Computed values

Within r²SCAN, LiTl₂SrBr₅ (Cmc2₁, no. 36) is found to have a non-SOC r2SCAN band gap of 3.46 eV.
Within r²SCAN, the (010) face of MnCo₃Ga₂ (Cmmm, no. 65) (Co termination above Ga) is found to have an electron work function of 4.72 eV.
CaRh2Sn4 (Pnma) was studied in r²SCAN, where its main component V_zz of the EFG tensor at Ca equals 1.56 ×10²¹ V/m², its asymmetry parameter of the electric field gradient at Ca equals 0.46, its magnitude of e²qQ/h at the Ca site equals 1.54 MHz and its maximum calcium nuclear quadrupole resonance (NQR) frequency equals 0.323 MHz.
Within r²SCAN, Sr₄CuAuBi₂ (P4/nmm, no. 129) (superlattice with 2/2 periodicity) is found to have a volume per atom of 31.4 Å^3/atom.
Within HSE, the (110) surface of HfAuIn (I4/mmm) (9.5 Å film) is found to have a DOS within ~0.2 eV of E_F of 0.373 states/eV per atom.
V₂CuGa (Pmmm, no. 47) was studied in r²SCAN, where its main component V_zz of the EFG tensor at V equals -0.50 ×10²¹ V/m², its asymmetry parameter of the electric field gradient at V equals 0.24, its magnitude of e²qQ/h at the V site equals 0.633 MHz, its maximum vanadium nuclear quadrupole resonance (NQR) frequency equals 0.135 MHz, its main component V_zz of the EFG tensor at Cu equals -4.73 ×10²¹ V/m² and its asymmetry parameter of the electric field gradient at Cu equals 0.50.
FeBr₂ (Pnnm, no. 58) was studied in HSE06+D3, where its theoretical lowest direct bandgap equals 3.68 eV and its density equals 5.02 g/cc. When FeBr2 (P-3m1) is measured, the density is 4.636 g/cm³ (298 K).
The (110) face of TaPt (Cmcm, no. 63) (8.1 Å thick film) was studied in MACE-MPA-0 (machine-learned potential), where its E_surf equals 2.01 J m-2.